Computed values

HSE06 gives F incorporated on the O sublattice in scheelite-type KIO4 a donor level (+/0) above Ev of 2.48 eV, a donor level (+/0) below Ec of 1.96 eV, an acceptor level (0/−) above Ev of 2.62 eV and an acceptor level (0/−) below Ec of 1.82 eV. r2SCAN predicts that SrGa2Ge2 in Pnma, No. 62 has an ωp of 2.00 eV, a root-mean-square Fermi velocity of 5.25 ×10⁵ m/s, a λ × ρ0 of 68.7 ×10⁻¹⁶ Ω m², a smallest intraband plasma frequency of 1.36 eV, a highest plasma frequency ωp in any direction of 2.73 eV and a resistivity scaling figure of merit ρλ for the best axis of 40.9 ×10⁻¹⁶ Ω m². r2SCAN gives NaLi2Sb in Fm-3m (remark: without LO-TO splitting) a highest Γ-point phonon frequency of 300 1/cm. r²SCAN+rVV10 gives Tl3AsS3 in R3m, No. 160 a C11 of 40.7 GPa, a C12 of 17.0 GPa, a C13 of 20.2 GPa, a C33 of 37.1 GPa, a C44 of 8.6 GPa and a C14 of -0.6 GPa. r2SCAN predicts that Ca3Ni2Ga4 in C2/m has a DOS(EF) of 0.55 per eV per atom. r²SCANh predicts that NaCu3Mg2Ru2O12 in Pn-3, No. 201 has an E_form of -1.38 eV per atom. r2SCAN predicts that Rb4Fe2O5 in C2/c has an average on-site plus induced spin moment μs per Fe of 4.73 μB. r2SCAN predicts that NdIrGe2 in Immm has a volume-normalised absorption cross-section of a small spherical particle in water over 400–700 nm of 12 μm²/μm³ and a volume-normalised absorption cross-section of a small spherical particle in water over 700–1350 nm of 6.9 μm²/μm³. r²SCAN+rVV10 with HSE06 band edges gives Ge on Te's site in Sc2GeTe4 in C2/m (site 4i at 0.37 0 0.02, in the growth that favours it most) (remark: further charges may be stable) a formation energy E_f of the defect with charge +2 for a Fermi level at the top of the valence band of 2.41 eV, a formation energy E_f of the defect with charge +1 for a Fermi level at the top of the valence band of 2.50 eV, a formation energy E_f of the defect with charge 0 for a Fermi level at the top of the valence band of 2.54 eV, a formation energy E_f of the defect with charge -1 for a Fermi level at the top of the valence band of 2.65 eV and a formation energy E_f of the defect with charge -2 for a Fermi level at the top of the valence band of 2.77 eV. r2SCAN gives the LaYAg2Sn2 (10-10) surface in P3m1, No. 156 (top layer Y (out of LaY), then AgSn) an electron work function of 2.67 eV. r²SCAN with HSE06 band edges predicts that CdSe(0001) with an IrSi overlayer (remark: this method failed a lab check: a barrier's change between two contacts on one III–V crystal; this method failed a lab check: a barrier's change between two nitrides or other such compounds on Si or Ge) has a Schottky barrier Φn of 0.01 eV and a Schottky barrier Φp of 1.41 eV. r2SCAN predicts that Ca2PtAu3Al4 in P-4m2, No. 115 (remark: metallic, and in good metals electrons carry most of the heat) has a bulk modulus divided by modulus of rigidity of 3.69, a P-wave velocity VP of 3.91 km s⁻¹, a transverse sound velocity of 1.74 km s⁻¹, an average sound speed v_avg of 1.97 km s⁻¹, a Debye characteristic temperature of 217 K and a glass limit of κ_lat of 0.56 W m-1 K-1.